Mg2MnNb2O8 (C2/c), at 300 K / r²SCAN+U / phonon frequency at 50% of cumulative κ_lat (grain size 100 nm): 87 cm⁻¹ / phonon frequency at 90% of cumulative κ_lat (grain size 100 nm): 324 cm⁻¹
PdPt2F9 (C2) / DFT-r2SCAN / rigidity modulus: 11.5 GPa / Young's modulus of elasticity: 29.7 GPa / Poisson ratio (ν): 0.30 / D_calc: 6.73 g/cm³ / bulk modulus under hydrostatic loading: 18.8 GPa / universal anisotropy index (5G_V/G_R + K_V/K_R − 6): 22